DFT (LDA) predicts that Zr (Fm-3m) has a cell volume (4 atoms) of 86.27 Å³ and a volume per atom of 21.57 Å³.
DFT (r2SCAN) predicts that MgPd9Ga2 (P4/mmm) has a unit cell volume of 178.0 Å³ and a number of formula units Z of 1.
DFT (r2SCAN) predicts that B2 CoHf (Pm-3m, cubic) has a volume of the conventional unit cell of 31.83 Å³, a number of formula units Z of 1 and a volume per atom of 15.91 Å³.
DFT (r2SCAN) predicts that B2 ScCu (Pm-3m) has a volume of the unit cell of 33.90 Å³, a number of formula units Z of 1 and a volume per atom of 16.95 Å³.
hybrid DFT (HSE06) predicts that SrTcO3 (Pnma, orthorhombic) has a volume of the unit cell of 245.4 Å³ and a number of atoms in the cell of 20.
SevenNet-l3i5 (machine-learned potential) predicts that PdCoSi2 (Pmmn, orthorhombic) has a unit cell volume of 100.6 Å³ and a number of atoms in the cell of 8.
r2SCAN+rVV10 predicts that C8H12ClN3O (P-1) has a unit cell volume of 453.5 Å³ and a number of formula units Z of 2.
PET-OMAD-S (machine-learned potential) predicts that In2GaP3 (P3m1, trigonal) has a volume of the conventional unit cell of 141.9 Å³ and a number of formula units Z of 1.
DFT (LDA) predicts that Li2BeGe (F-43m, cubic) has a unit-cell volume (Z = 4) of 187.1 Å³.
PET-OMat-S (machine-learned potential) predicts that Y4Sc3InN8 (P2/m, monoclinic) has a conventional cell volume of 213.1 Å³, a number of formula units Z of 1 and a volume per atom of 13.32 Å³.
N12 gives Na3PS4 (Pmn2_1, orthorhombic) a unit cell volume of 404.6 Å³ and a number of atoms in the cell of 16.
DFT (PBEsol) gives Al2Sc3Ga2N7 (I4mm) a unit-cell volume of 279.9 Å³ and a number of formula units Z of 2.
PET-OMat-S (machine-learned potential) predicts that fcc Ge has a conventional cell volume (4 atoms) of 77.27 Å³.
DFT (r2SCAN) predicts that MgIn2GeN4 (I-42m, tetragonal) has a unit cell volume of 217.6 Å³ and a number of formula units Z of 2.
DFT (r2SCAN) predicts that M-YNbO4 has a volume of the conventional unit cell (Z = 4) of 295.4 Å³ and a volume per atom of 12.31 Å³.
DFT (r2SCAN) predicts that Ba2UZrO6 (Fm-3m) has a unit cell volume of 649.2 Å³, a number of formula units Z of 4 and a volume per atom of 16.23 Å³.
hybrid DFT (HSE06) gives Mg3HgTe4 (P-43m, cubic) a volume of the unit cell of 273.0 Å³ and a number of formula units Z of 1.
hybrid DFT (HSE06) predicts that Pb2Cu2Cr2TeS5 (Pm) has a volume of the unit cell (12 atoms) of 248.2 Å³.
r2SCAN+rVV10 gives zincblende AlAs (F-43m, cubic) a volume of the conventional unit cell (8 atoms) of 181.8 Å³.
PET-OMat-S (machine-learned potential) gives Cu3Ge (P-6m2, hexagonal) a unit cell volume of 53.43 Å³, a number of atoms in the cell of 4 and a volume per atom of 13.36 Å³.
hybrid DFT (HSE06) predicts that Zr4AlC2Sb (P-6m2, hexagonal) has a unit cell volume of 139.8 Å³, a number of formula units Z of 1 and a volume per atom of 17.48 Å³.
r2SCAN+U gives TlCoCrF6 (Cm, monoclinic) a unit cell volume (Z = 4) of 555.5 Å³.
PET-OMat-S+D3(BJ) (machine-learned potential) gives As4Te3 (C2/m) a unit cell volume of 350.4 Å³ and a number of atoms in the cell of 14.
DFT (PBEsol) predicts that LiHfRhGe (F-43m) has a cell volume of 232.8 Å³, a number of atoms in the cell of 16 and a volume per atom of 14.55 Å³.
DFT (r2SCAN) predicts that In2Al (Fddd, orthorhombic) has a unit cell volume (48 atoms) of 1121 Å³.
DFT (r2SCAN) gives Bi2S3 (Pccn) a unit cell volume (20 atoms) of 585.6 Å³ and a volume per atom of 29.28 Å³.
hybrid DFT (HSE06) gives RbIn(CO3)2 (C2/c) a volume of the conventional unit cell (40 atoms) of 547.6 Å³ and a volume per atom of 13.69 Å³.
DFT (PBEsol) gives Sc2TaNbO8 (P2, monoclinic) a unit cell volume of 138.8 Å³ and a number of atoms in the cell of 12.
DFT (PBEsol) predicts that Ti2FeCoSb2 (R3m, rhombohedral) has a unit cell volume (hexagonal axes, Z = 3) of 299.6 Å³ and a volume per atom of 16.64 Å³.
r2SCAN+U predicts that CuNb2O6 (P-1, triclinic) has a unit cell volume (9 atoms) of 111.8 Å³.
rVV10 predicts that RbTaSCl4 (C2, monoclinic) has a cell volume (14 atoms) of 384.0 Å³.
DFT (PBEsol) gives Ca2FeWO6 (Fm-3m, cubic) a volume of the unit cell (Z = 4) of 472.2 Å³.